Calculated properties

At the DFT (r2SCAN) level, MgY$_2$BaO$_5$ (Immm) shows a computed band gap E$_g$ of 3.5 eV.

According to DFT (PBE), Co$_2$Fe$_2$N (P4/mmm) has a computed band gap E$_g$ of 0.0 eV.